Computed values

compound	space group	functional	result
In3AsSe3	Pmn21, #31	r²SCAN+rVV10	occupied As 4p band center relative to the valence band maximum -2.85 eV; 4p-projected electron count per Se site in the occupied bands 4.5; occupied Se 4p band center relative to the valence band maximum -2.59 eV
Ag2BiInS4	Pmn21, #31	r²SCAN+rVV10	occupied In 5s band center relative to the valence band maximum -6.85 eV; 5p-projected electron count per In site in the occupied bands 1.6; 3p-projected electron count per S site in the occupied bands 4.8; occupied S 3p band center relative to the valence band maximum -2.75 eV
SrGa4Te7	Pmn21, #31	r²SCAN+rVV10	occupied Te 5p band center relative to the valence band maximum -2.10 eV
Cs2Sn2SeS2	C2/m, #12	r²SCAN+rVV10	occupied Se 4p band center relative to the valence band maximum -2.34 eV; 3p-projected electron count per S site in the occupied bands 4.9; occupied S 3p band center relative to the valence band maximum -2.96 eV
Cs2NpSe3	C2/m, #12	r²SCAN+rVV10	occupied Se 4p band center relative to the valence band maximum -1.39 eV
Pu2BrCl5	Pm, #6	r²SCAN+U	occupied Cl 3p band center relative to the valence band maximum -2.76 eV
Ba3ThSe7	Imm2	r²SCAN+rVV10	occupied Se 4p band center relative to the valence band maximum -1.75 eV
BaYb2I6	P-31m, #162	r²SCAN+rVV10	occupied I 5p band center relative to the valence band maximum -4.35 eV
AlGeS	R-3m, #166	r²SCAN+rVV10	occupied S 3p band center relative to the valence band maximum -5.20 eV
LiCeZnAs2	P3m1, #156	r2SCAN meta-GGA	occupied As 4s band center relative to the valence band maximum -10.82 eV; 4p-projected electron count per As site in the occupied bands 4.3; occupied As 4p band center relative to the valence band maximum -2.54 eV
Cs2NaTlBr6	Fm-3m, #225	r²SCAN+rVV10	occupied Br 4p band center relative to the valence band maximum -1.02 eV